In2Al2P3As (P3m1), on the lattice of Ga2Al2P3As by PBEsol -> frequency of the lowest Γ-point optical mode (negative values denote imaginary frequencies) 28.27 cm⁻¹, average ε∞ 9.535, static refractive index n(0) averaged over directions 3.088
NaPb₂GaO₄ (I-42m, No. 121) by PBEsol -> frequency of the lowest Γ-point optical mode (negative values denote imaginary frequencies) 51.13 cm⁻¹
YLuV₂Se₈ (I-4, No. 82), (001) biaxial strain, ε = -0.75% by r2SCAN -> frequency of the lowest Γ-point optical mode (negative values denote imaginary frequencies) 43.18 cm⁻¹
CsRb₅Au₂Br₄ (C2/m, No. 12), (001) biaxial strain, ε = -1.5% by r2SCAN+D4 -> frequency of the lowest Γ-point optical mode (negative values denote imaginary frequencies) 33.00 cm⁻¹, average ε∞ 2.828, static refractive index n(0) averaged over directions 1.682
OsIr₇ (Fm-3m, No. 225) by PBEsol -> frequency of the lowest Γ-point optical mode (negative values denote imaginary frequencies) 108.0 cm⁻¹
Ba₂CrSbO₆ (Fm-3m, No. 225), (111) biaxial strain, ε = -0.75% by HSE06 -> frequency of the lowest Γ-point optical mode (negative values denote imaginary frequencies) 130.8 cm⁻¹
orthorhombic copper germanium selenide (Imm2, No. 44), (001) biaxial strain, ε = -1% by PBEsol -> frequency of the lowest Γ-point optical mode (negative values denote imaginary frequencies) 51.49 cm⁻¹
dititanium nitride (R-3m, No. 166), P = 8 GPa by r2SCAN -> frequency of the lowest Γ-point optical mode (negative values denote imaginary frequencies) 234.4 cm⁻¹
zirconium monotelluride (P4/nmm, No. 129) by r2SCAN -> frequency of the lowest Γ-point optical mode (negative values denote imaginary frequencies) 53.41 cm⁻¹
Fr2Ag3Cl5 (C2/m) by r2SCAN -> frequency of the lowest Γ-point optical mode (negative values denote imaginary frequencies) -40.64 cm⁻¹
silver orthotellurate (R-3, No. 148) by PBEsol -> frequency of the lowest Γ-point optical mode (negative values denote imaginary frequencies) 50.97 cm⁻¹
SrThCl₆ (R-3, No. 148), applied [11-20]–[0001] shear of +1.5% by r2SCAN+D4 -> frequency of the lowest Γ-point optical mode (negative values denote imaginary frequencies) 49.52 cm⁻¹, average ε∞ 2.819, static refractive index n(0) averaged over directions 1.679
indium monoantimonide (Cmcm, No. 63), (010) biaxial strain, ε = +2.4% by PBEsol (remark: doubtful: it relaxed to a cell whose proportions differ from the given one's by over 8%) -> frequency of the lowest Γ-point optical mode (negative values denote imaginary frequencies) 15.47 cm⁻¹
Cd2Zn3Te5 (I-4m2) by PBEsol -> frequency of the lowest Γ-point optical mode (negative values denote imaginary frequencies) 31.97 cm⁻¹
C₁₃H₁₀N₄S₅ (C2, No. 5), P = 1 GPa by PET-OMat-S+D3(BJ) (machine-learned potential) -> frequency of the lowest Γ-point optical mode (negative values denote imaginary frequencies) 22.59 cm⁻¹
Hf₂TaCu (P4/mmm, No. 123) by optPBE-vdW -> frequency of the lowest Γ-point optical mode (negative values denote imaginary frequencies) 84.16 cm⁻¹
La2Se3 (P-3m1) by LDA -> frequency of the lowest Γ-point optical mode (negative values denote imaginary frequencies) 70.84 cm⁻¹, average ε∞ 8.814, static refractive index n(0) averaged over directions 2.969, double refraction (ne − no) -0.018
anhydrous oxalic acid (P2₁/c, No. 14), P = 3 GPa by HSE06+D3(BJ) -> frequency of the lowest Γ-point optical mode (negative values denote imaginary frequencies) 86.63 cm⁻¹
TaNbAsN (Pmm2, No. 25) by HSE06 -> frequency of the lowest Γ-point optical mode (negative values denote imaginary frequencies) 63.57 cm⁻¹
NiAs-type palladium monotelluride by LDA -> frequency of the lowest Γ-point optical mode (negative values denote imaginary frequencies) 76.14 cm⁻¹
Hf₂GaN (P6₃/mmc, No. 194) by MACE-MPA-0 (machine-learned potential) -> frequency of the lowest Γ-point optical mode (negative values denote imaginary frequencies) 48.07 cm⁻¹
1T-silicon ditelluride by r2SCAN+rVV10 -> frequency of the lowest Γ-point optical mode (negative values denote imaginary frequencies) 82.41 cm⁻¹
titanium (P6/mmm, No. 191) by HSE06 -> frequency of the lowest Γ-point optical mode (negative values denote imaginary frequencies) 120.6 cm⁻¹
antimony monohydride (Ama2, No. 40) by PET-OMat-S+D3(BJ) (machine-learned potential) -> frequency of the lowest Γ-point optical mode (negative values denote imaginary frequencies) 85.63 cm⁻¹
AgGaSe2 (P42/m) by PET-OMAD-S (machine-learned potential) -> frequency of the lowest Γ-point optical mode (negative values denote imaginary frequencies) 39.80 cm⁻¹
Nb₄C₂PS (P-6m2, No. 187) by SevenNet-l3i5 (machine-learned potential) -> frequency of the lowest Γ-point optical mode (negative values denote imaginary frequencies) 66.76 cm⁻¹
CsAgO₂ (Pmmm, No. 47) by r2SCAN -> frequency of the lowest Γ-point optical mode (negative values denote imaginary frequencies) 58.05 cm⁻¹
Pb₃Nb₂O₈ (R-3m, No. 166) by r2SCAN -> frequency of the lowest Γ-point optical mode (negative values denote imaginary frequencies) -42.78 cm⁻¹
NbTa₃ (Immm, No. 71), P = 8 GPa by r2SCAN -> frequency of the lowest Γ-point optical mode (negative values denote imaginary frequencies) 106.5 cm⁻¹
MgScCuSn (F-43m, No. 216) by r2SCAN -> frequency of the lowest Γ-point optical mode (negative values denote imaginary frequencies) 78.83 cm⁻¹, electron-phonon mass enhancement parameter λ 0.421, electron mean free path λ (300 K) 6.901 nm
tetradymite-type Sb₂SeTe₂, applied [1-100]–[0001] shear of +2.25% by r2SCAN+D3(BJ) -> frequency of the lowest Γ-point optical mode (negative values denote imaginary frequencies) 43.60 cm⁻¹
Sn3SiGe4 (Cm), +3% uniaxial strain along [001], other dimensions held by r2SCAN -> frequency of the lowest Γ-point optical mode (negative values denote imaginary frequencies) 43.67 cm⁻¹